Calculated properties

Within DFT (PBEsol), Li$_2$Au$_2$Sn (space group #166) (wavelength: 633, thickness: 10) is found to have a color coordinate b* of 11, a chroma √(a*² + b*²) of 11, a solar absorption efficiency of a flat surface of 29 %, a light transmittance τ$_v$ of a layer of thickness 10 nm under daylight illumination of 38 %, a hyperbolic bandwidth of 0.00 eV and a reflectivity difference ΔR between polarisations at λ = 633 nm of 18 points.